* Cs2NaVO4 (P21/m), (010) slab, 9.2 Å film: HSE03+SOC theoretical Eg^dir 4.609 eV
* Rb2Li14Pb3O14 (Immm), Cr_Li, site 8l at 0 0.35 0.27: r2SCAN with HSE06 band edges (remark: further charges may be stable) zero-phonon transition energy for hole capture by the q = +2 defect 2.05 eV, Franck–Condon relaxation energy on hole trapping by the +2 charge state 1.02 eV, average phonon energy for hole capture in charge state +2 60 meV, HR factor S, lower limit (h⁺ capture, charge state +2) 17.0, classical hole capture barrier (q = +2) 0.26 eV, free-to-bound emission peak (radiative hole capture, initial q = +2) 1.03 eV
* C22H28Cd2Cl2N4O6 (P-1): r2SCAN+rVV10 shifted to the HSE06 gap threshold energy for direct absorption of 1 per micrometer 4.64 eV, theoretical absorption onset relative to the band gap 0.00 eV, threshold energy for direct absorption of 10 per micrometer 4.65 eV, linear absorption coefficient (direct transitions, 589 nm) 0.00 per μm, theoretical maximum power conversion efficiency of a 0.5 μm thick solar cell from direct absorption 0.0 %
* Cr3Al (Fm-3m): HSE06 hybrid DFT (remark: doubtful) density of states N(E) averaged over approximately EF ± 0.2 eV 0.071 states/eV per atom, near-EF spin polarization -15.13 %, maximum atom-resolved spin moment 3.329 μB